Computed values

| Formula | Space group | Method | Result |
|---|---|---|---|
| Mn3La2CaO9 | P-3c1 | r2SCAN+U | minimum manganese–oxygen bond distance d_min 1.95 Å; minimum calcium–oxygen bond distance d_min 2.38 Å; minimum lanthanum–oxygen bond distance d_min 2.44 Å |
| ordered Na0.5Li0.5AlTe2 | I-42m | r2SCAN+rVV10 | minimum aluminum–tellurium bond distance d_min 2.64 Å; minimum lithium–tellurium bond distance d_min 2.79 Å; minimum sodium–tellurium bond distance d_min 2.95 Å |
| Mn6O11F | C2 | r2SCAN+U | minimum manganese–oxygen bond distance d_min 1.83 Å; minimum manganese–fluorine bond distance d_min 2.02 Å |
| PtNi2Fe | I4/mmm | DFT-r2SCAN | minimum iron–nickel bond distance d_min 2.58 Å; minimum nickel–platinum bond distance d_min 2.58 Å |
| C5H12N2S | C2/c | r2SCAN+rVV10 | minimum carbon–hydrogen bond distance d_min 1.09 Å; minimum carbon–nitrogen bond distance d_min 1.36 Å; minimum carbon–sulfur bond distance d_min 1.69 Å |
| Li2SO4·H2O | P21 | DFT-r2SCAN | minimum hydrogen–oxygen bond distance d_min 0.97 Å; minimum sulfur–oxygen bond distance d_min 1.47 Å; minimum lithium–oxygen bond distance d_min 1.91 Å |
| CrRhPd2 | P4/mmm | DFT-r2SCAN | minimum chromium–palladium bond distance d_min 2.73 Å; minimum rhodium–palladium bond distance d_min 2.73 Å |
| TlBa2NbO6 | I4/m | DFT-r2SCAN | minimum niobium–oxygen bond distance d_min 1.99 Å; minimum thallium–oxygen bond distance d_min 2.24 Å; minimum barium–oxygen bond distance d_min 2.81 Å |
| La4GeAs2S | P2/m | r2SCAN+rVV10 | minimum lanthanum–germanium bond distance d_min 3.05 Å; minimum lanthanum–arsenic bond distance d_min 3.06 Å; minimum lanthanum–sulfur bond distance d_min 3.06 Å |
| Pm6IO12 | R-3 | DFT-r2SCAN | minimum iodine–oxygen bond distance d_min 2.03 Å; minimum promethium–oxygen bond distance d_min 2.29 Å |
| C18H30Ni2O24Zn | C2 | r2SCAN+U+rVV10 | minimum hydrogen–oxygen bond distance d_min 0.97 Å; minimum hydrogen–carbon bond distance d_min 1.08 Å; minimum carbon–oxygen bond distance d_min 1.26 Å; distance between nearest carbon atoms 1.39 Å; minimum zinc–oxygen bond distance d_min 2.00 Å; minimum nickel–oxygen bond distance d_min 2.02 Å |
| SrPt6B2 | P6/mmm | DFT-r2SCAN | minimum platinum–boron bond distance d_min 2.14 Å; minimum strontium–platinum bond distance d_min 3.13 Å |
| ordered MnSb0.5As0.5 | P-6m2 | DFT-r2SCAN | minimum manganese–arsenic bond distance d_min 2.66 Å; minimum manganese–antimony bond distance d_min 2.75 Å |
| RuK2CsCl8 | P2/m | r2SCAN+rVV10 | minimum ruthenium–chlorine bond distance d_min 2.33 Å; distance between nearest chlorine atoms 2.74 Å; minimum potassium–chlorine bond distance d_min 3.05 Å; minimum cesium–chlorine bond distance d_min 3.60 Å |
| CuPSe3 | P42/mnm | DFT-r2SCAN | minimum phosphorus–selenium bond distance d_min 2.20 Å; minimum copper–selenium bond distance d_min 2.40 Å |
| Mg | R-3m | DFT-r2SCAN | distance between nearest magnesium atoms 3.16 Å |